DFT results

Calculations on Sc2Ti2N3 in R-3m (spin-orbit: if heavy) with anisotropic Eliashberg theory in r2SCAN yield an anisotropic Migdal–Eliashberg critical temperature Tc (r²SCAN, SOC-corrected where applicable) of 0.2 K.

With r²SCAN, we obtain for La2AgIn in Pmm2 an ε1 at 633 nm of -5.2 and an imaginary part of the dielectric constant at a wavelength of 633 nm of 19.

With r²SCAN, we obtain for InBiS2 in C2/c a volume of 25.4 Å³/atom.

With r²SCAN, we obtain for Ca2AgSi3 in Fmmm an unscreened Drude plasma frequency ħω_p of 1.93 eV, a lowest bare plasma energy over all polarisations of 1.61 eV, a lowest bulk plasmon energy of 13.56 eV, an opaque-surface solar absorptance α_sol of 58 %, a VLT (10 nm film) of 27 % and a width of the energy range where the principal components of Re ε differ in sign of 0.02 eV.